Calculated properties

a calculation of effective masses (r²SCAN on HSE06's structure, without spin-orbit coupling) run on La2S3 (Pnma) finished: vertical energy spacing from the valence band edge to the next band below = 0.02 eV